Calculated properties

Compound; Symmetry; Functional; Result
Heusler Co2FeIn; Fm-3m; DFT (PBE); unit cell volume (16 atoms) 213.3 Å³
hexagonal SrAuAg; P-6m2; optB88-vdW; conventional cell volume (Z = 1) 79.05 Å³
orthorhombic CsCu2I3; Cmcm; r2SCAN+rVV10; unit cell volume (24 atoms) 813.4 Å³
rhombohedral Pd3NiSn2Sb6; R-3; DFT (PBEsol); cell volume (hexagonal axes, Z = 3) 790.5 Å³
Na2ZnHfO4; C2/m; DFT (PBEsol); "volume of the conventional unit cell 184.3 Å³; number of atoms in the cell 16"
Cd3Ga2Te2O12; I41/acd; DFT (r2SCAN); "conventional cell volume (152 atoms) 1935 Å³; volume per atom 12.73 Å³"
orthorhombic LiSc2O3; Immm; DFT (r2SCAN); "unit cell volume 123.1 Å³; number of formula units Z 2"
tetragonal TaAl2; P4/mmm; PET-OMat-S (machine-learned potential); "volume of the conventional unit cell 64.66 Å³; number of formula units Z 1"
hexagonal Al3BC; P63cm; DFT (r2SCAN); "volume of the conventional unit cell 361.5 Å³; number of atoms in the cell 30"
monoclinic Tl3Mn2Br8; C2/m; r2SCAN+U+rVV10; "unit cell volume 876.2 Å³; number of atoms in the cell 26"
trigonal Th2N2S; P-3m1; r2SCAN+rVV10; "volume of the conventional unit cell (Z = 1) 96.25 Å³; volume per atom 19.25 Å³"
gallium(III) antimonide (GaSb); -; DFT (r2SCAN); "unit cell volume 230.7 Å³; number of atoms in the cell 8"